AMSET without the carriers' screening of phonons (r2SCAN's bands fitted to HSE06's, with spin-orbit coupling) gives MgZnS2 [P-4m2] an AMSET-calculated electron mobility μe at 900 K of 31 cm2/V·s, a peak n-type thermoelectric power factor S²σ at 900 K from AMSET of 3.8 μW/(cm K²), a S (AMSET, ne = 10¹⁹ cm⁻³, T = 900 K) of -256 uV/K, a zT_max (n-type, 900 K, assumed κ_lat) of 0.27, an electron mobility μe at 900 K along the second-highest-mobility axis (AMSET) of 32 cm2/V·s and a polar optical phonon scattering rate of electrons in the pure crystal at 900 K of 204.4 per ps.
HSE06 gives La2Th5O13 [R3m] a computed band gap of 3.6 eV.
r2SCAN+rVV10 gives LaAuOSe [P21] an energy above the hull (EAH) of 92 meV per atom, a cohesive energy of 5.49 eV atom⁻¹, a theoretical density of 8.16 g/cm³ and a formation energy per atom including spin-orbit coupling of -2.087 eV atom⁻¹.
r2SCAN+U and HSE06 gives Mn2TiSnO6 [R3] a wavenumber ν̃ of the most intense IR line of 356 1/cm, an integrated intensity of the strongest infrared absorption band of 3989 km/mol, an IR intensity summed over all modes of 11124 km/mol and a maximum polar LO phonon wavenumber of 736 1/cm.
r2SCAN predicts that orthorhombic Cu3IrSr [Cmcm, #63] has a mean atomic volume of 17 A^3/atom.
HSE06 with spin–orbit coupling gives orthorhombic PdBaAs2 [Cmcm, #63] a Seebeck coefficient along c at zero doping and T = 300 K of -7 uV/K, a Seebeck coefficient along c at zero doping and T = 600 K of -13 uV/K and a Seebeck coefficient along c at zero doping and T = 900 K of -20 uV/K.
r2SCAN+rVV10 predicts that triclinic C4H4Br2N2 [P-1, #2] has a ⟨q_Bader⟩(C) of 0.56 e, a ⟨q_Bader⟩(H) of 0.09 e, a ⟨q_Bader⟩(N) of -1.28 e and a ⟨q_Bader⟩(Br) of -0.01 e.
r2SCAN gives a substitutional Se impurity at the P site (3-fold site) in hexagonal NiVP [P-62m, #189] (1 in 9) an a-axis length of 5.824 angstrom, a lattice constant c of 3.560 angstrom, an average bond length at the dopant site (3 nearest neighbors) of 2.270 angstrom and a volume change per atom of 1.438 %.
r2SCAN+rVV10 and r2SCAN gives tetragonal SnZn2Se4 [I-4, #82] a longitudinal piezoelectric e constant maximised over direction of 0.21 C/m2, a longitudinal d_max of 3.3 pC/N, a max. shear d coefficient of 5.9 pC/N, a hydrostatic piezoelectric strain coefficient (magnitude) of 0.0 pC/N, a largest longitudinal piezoelectric voltage constant of 34.9 mV m/N and a maximum thickness-mode electromechanical coupling coefficient k_t² of 0.5 %.
r2SCAN predicts that orthorhombic AlAg2Sr [Pnma, #62] has a ⟨q_Bader⟩(Sr) of 1.36 e, a ⟨q_Bader⟩(Ag) of -1.04 e and a ⟨q_Bader⟩(Al) of 0.71 e.
r2SCAN+rVV10 gives In substituting for Ru in B2 RuAl [Pm-3m] (1 in 16) (remark: doubtful: it includes the strain energy of another functional's geometry) a substitution energy E_sub of 0.9 eV.
r2SCAN predicts that trigonal In2Pt3PdY2 [P3m1, #156] has a ⟨q_Bader⟩(Y) of 1.81 e, a ⟨q_Bader⟩(Pd) of -0.82 e, a ⟨q_Bader⟩(Pt) of -1.30 e and a ⟨q_Bader⟩(In) of 0.55 e.
r2SCAN+U+rVV10 predicts that monoclinic Fe2FrCl6 [C2, #5] has a valence-band separation Ev1 − Ev2 within the VBM spin channel of 0.67 eV.
HSE06 predicts that the Nb–vacancy complex (Nb(Zr)–V(Zr)) in m-zirconia (remark: the host may rearrange around Nb_Zr–v_Zr(0); the host may rearrange around v_Zr(-1); v_Zr can rearrange into a lower defect) has an Eb (positive = bound) for (Nb(Zr)–V(Zr)) (q = 0) from Nb(Zr) (q = +1) + V(Zr) (q = -1) of 0.57 eV.
r2SCAN gives MgAl3Ge3 [R-3] an electronic DOS at the Fermi energy of 0.26 per eV per atom.
r2SCAN predicts that Rb2Mg(SO4)2·6H2O [P21/c] has a K/G of 2.64, a longitudinal elastic wave velocity (vl) of 4.07 km s⁻¹, a transverse speed of sound of 2.04 km s⁻¹, a Debye sound velocity vD of 2.29 km s⁻¹, a Debye temperature of 306 K and a κ_min of 0.92 W/m-K.
r2SCAN shifted to the HSE06 gap predicts that hexagonal NaRbSeO4 [P63, #173] has a long-wavelength refractive index of 1.53, an optical dielectric constant of 2.35, a refractive index at 589 nm of 1.55, an optical birefringence (λ → ∞) of 0.008, a Δn(589 nm) of 0.009 and a V-number of 56.
r2SCAN predicts that rhombohedral IrYSr3O6 [R-3c, #167] has an O-site Vzz of 8.36 ×10²¹ V/m², an EFG asymmetry parameter η at the O site of 0.15, a magnitude of the O quadrupole coupling constant of 5.17 MHz and a highest zero-field quadrupole resonance frequency of the O nuclei of 1.54 MHz.
r2SCAN predicts that monoclinic Au5Ag6Pd [C2/m, #12] has a color coordinate L* of 85, a colour parameter a* of 0.00, a color parameter b* of 14 and a CIE 1976 a,b chroma of 14.
r2SCAN+rVV10 gives a (100)-oriented tetragonal WSnCs2N4 surface [I-4, #82] a surface ionization energy of 3.2 eV.
r2SCAN+rVV10 gives monoclinic C9H8MnO6 [P21, #4] an enthalpy of formation of -0.6 eV atom⁻¹.
r2SCAN predicts that the 119Sn Mössbauer spectrum of YCoSn2 [P-1] has an average Mössbauer isomer shift (IS) referenced to CaSnO3 or SnO2 of 1.82 mm/s.
r2SCAN predicts that triclinic Cs2Mo2O5(HAsO4)2·H2O [P-1, #2] has an electron density-of-states effective mass of 19 m₀, an effective DOS Nc (T = 300 K) of 2e+21 cm⁻³, a splitting between the lowest and second-lowest conduction bands of 0.00 eV, a mh* (DOS) of 24 m₀, a VB effective density of states at 300 K of 3e+21 cm⁻³ and a ΔE(VB1–VB2) of 0.00 eV.
r2SCAN+rVV10 predicts that monoclinic indium(III) chloride [C2/m, #12] has a phonon contribution to the Helmholtz free energy (T = 50 K) of 30 meV per atom, a phonon contribution to the Helmholtz free energy (T = 100 K) of 26 meV per atom, a phonon contribution to the Helmholtz free energy (T = 200 K) of 5 meV per atom, a phonon contribution to the Helmholtz free energy (T = 298 K) of -27 meV per atom, a phonon contribution to the Helmholtz free energy (T = 600 K) of -166 meV per atom and a phonon contribution to the Helmholtz free energy (T = 1000 K) of -411 meV per atom.
r2SCAN+rVV10 gives NaAgPuCl5 [C2/c] an effective electron mass in the c direction of 5.5 m₀.
SCAN predicts that rhombohedral lithium metavanadate [R-3, #148] has a mean atomic volume of 10 A^3/atom.
r2SCAN+U gives beta-sodium manganese pyrophosphate a number of 3d electrons per manganese atom in filled states of 5.2, a centroid of the occupied Mn 3d PDOS (E_VBM = 0) of -2.12 eV, a number of 3p electrons per phosphorus atom in filled states of 1.1, a centroid of the occupied P 3p PDOS (E_VBM = 0) of -6.47 eV, a number of 2p electrons per oxygen atom in filled states of 5.1 and a centroid of the occupied O 2p PDOS (E_VBM = 0) of -4.19 eV.
r2SCAN gives cubic RbCsTe [F-43m, #216] a lowest zone-center optical phonon frequency (negative if imaginary) of 60.03 1/cm.
r2SCAN with HSE06 band edges gives a substitutional Y impurity at the Ba site in rhombohedral barium hexafluorotitanate [R-3m, #166] (remark: further charges may be stable) a (+/0) charge transition level above the VBM of 4.50 eV and a (+/0) charge transition level below the CBM of 2.21 eV.
r2SCAN with spin–orbit coupling predicts that electrons in CaZnOS [P63mc] has a Seebeck coefficient S at T = 600 K and doping concentration 1e+18 cm⁻³ of -425 uV/K, a Seebeck coefficient S at T = 600 K and doping concentration 1e+19 cm⁻³ of -233 uV/K and a Seebeck coefficient S at T = 600 K and doping concentration 1e+20 cm⁻³ of -84 uV/K.
optPBE-vdW gives trigonal GaIn2Te2Se [P-3m1, #164] (-1.5% biaxial strain in the (11-20) plane) an energy relative to the unstrained structure of 2.490 meV per atom and a ⟨σ∥⟩ (tension positive) of -0.990 GPa.
r2SCAN+rVV10 predicts that C8H14N2O2 [P-1] has a mean atomic volume of 8 A^3/atom.